Computed values

Compound & Space group & Method & Result \\
\hline
chalcopyrite copper aluminum disulfide & I$\bar{4}$2d & r²SCAN & temperature derivative of the energy gap at 300 K -0.45 meV/K; zero-point renormalisation (ZPR) of E$_{g}$ -122 meV; band-gap renormalisation ΔE$_{g}$ at T = 300 K -202 meV; E$_{g}$(300 K) − E$_{g}$(0 K) -80 meV; average electronic permittivity ε$_{el}$ 6.00 \\
pyrophyllite dehydroxylate (Al$_{2}$O$_{11}$Si$_{4}$) & - & r²SCAN & electron-phonon contribution to the band gap temperature coefficient at 300 K (fixed lattice) -1.06 meV/K; constant-volume zero-point band-gap renormalisation -874 meV; constant-volume vibrational band-gap renormalisation at 300 K -1037 meV \\
hexagonal perovskite Ba$_{5}$Nb$_{4}$O$_{15}$ & - & r²SCAN & lattice dilation term of the bandgap temperature coefficient at 300 K -0.04 meV/K; thermal-expansion term of the zero-point band-gap renormalisation -5 meV; implicit (lattice dilation) shift of E$_{g}$ at 300 K from its static-lattice value -10 meV \\